{"formula": "Fm-3m MgS(100) on P63/mmc MnTe(10-12)", "xc": "r2SCAN+rVV10", "ideal work of separation [J m-2]": 0.384, "shortest interatomic distance across the interface [angstrom]": 2.67, "interfacial dipole [eV]": -0.853}
{"formula": "cubic RbCl(100) covered by monoclinic ZrO₂(111̄)", "xc": "r2SCAN+rVV10", "ideal work of separation [J m-2]": 0.40, "shortest interatomic distance across the interface [angstrom]": 2.71, "interfacial dipole [eV]": 1.06}
{"formula": "Pnma PbBr2(001) on C2/m As2Te3(001)", "xc": "r2SCAN+rVV10", "ideal work of separation [J m-2]": 0.23, "shortest interatomic distance across the interface [angstrom]": 3.23, "interfacial dipole [eV]": 0.05}
{"formula": "cubic ZrCoBi(110) covered by orthorhombic La₃TaO₇(001)", "xc": "r2SCAN+rVV10", "ideal work of separation [J m-2]": 1.67, "shortest interatomic distance across the interface [angstrom]": 1.98, "interfacial dipole [eV]": -0.49}
{"formula": "tetragonal Sn(110) covered by hexagonal Nb₃Te₄(101̄0)", "xc": "r2SCAN+rVV10", "ideal work of separation [J m-2]": 1.10, "shortest interatomic distance across the interface [angstrom]": 2.83, "contact potential difference Φ(film) − Φ(substrate) [eV]": -0.84}
{"formula": "cubic GaP(100) covered by tetragonal ZnAl₂Se₄(100)", "xc": "r2SCAN+rVV10", "ideal work of separation [J m-2]": 0.66, "shortest interatomic distance across the interface [angstrom]": 2.51, "interfacial dipole [eV]": 0.23}
{"formula": "cubic BeS(100) covered by cubic RuSi(100), coincidence cell 2", "xc": "r2SCAN+rVV10", "ideal work of separation [J m-2]": 1.91, "shortest interatomic distance across the interface [angstrom]": 2.25, "interfacial dipole [eV]": 0.600}
{"formula": "Im-3m W(110) on P63/mmc YSF(0001)", "xc": "r2SCAN+rVV10", "remark": "this method failed a lab check: work of separation", "ideal work of separation [J m-2]": 0.854}
{"formula": "hexagonal Zr(0001) covered by cubic YB₆(111)", "xc": "r2SCAN+rVV10", "ideal work of separation [J m-2]": 3.38, "shortest interatomic distance across the interface [angstrom]": 2.29, "contact potential difference Φ(film) − Φ(substrate) [eV]": 0.0314}
{"formula": "hexagonal WS₂(0001) covered by SiO₂(101) (P4₁2₁2)", "xc": "r2SCAN+rVV10", "ideal work of separation [J m-2]": 0.31, "shortest interatomic distance across the interface [angstrom]": 2.69, "interfacial dipole [eV]": 0.51}
{"formula": "cubic ZnS(111)A covered by rhombohedral PtCoO₂(0001)", "xc": "r2SCAN+rVV10", "remark": "this method failed a lab check: work of separation", "ideal work of separation [J m-2]": 2.32}
{"formula": "hexagonal Hf(101̄1) covered by cubic TiN(100)", "xc": "r2SCAN+rVV10", "ideal work of separation [J m-2]": 3.50, "shortest interatomic distance across the interface [angstrom]": 2.15, "contact potential difference Φ(film) − Φ(substrate) [eV]": -1.16}
{"formula": "hexagonal AlN(112̄0) covered by hexagonal LiPd(101̄1)", "xc": "r2SCAN+rVV10", "remark": "this method failed a lab check: work of separation", "ideal work of separation [J m-2]": 1.77}
{"formula": "cubic Ar(111) covered by cubic PrH₂(111)", "xc": "r2SCAN+rVV10", "remark": "this method failed a lab check: work of separation", "ideal work of separation [J m-2]": 0.13}
{"formula": "P-3m1 PtSe2(0001) on Pbcn AlTaO4(010)", "xc": "r2SCAN+rVV10", "remark": "this method failed a lab check: work of separation", "ideal work of separation [J m-2]": 0.499}
{"formula": "cubic CsPbCl₃(110) covered by rhombohedral TlSbTe₂(101̄4)", "xc": "r2SCAN+rVV10", "ideal work of separation [J m-2]": 0.299, "shortest interatomic distance across the interface [angstrom]": 2.88, "interfacial dipole [eV]": -0.241}